{"formula": "Mn1 Si2 Ti1", "sg": "Pbam", "xc": "DFT-r2SCAN", "unit cell volume (48 atoms) [Å³]": 632.2}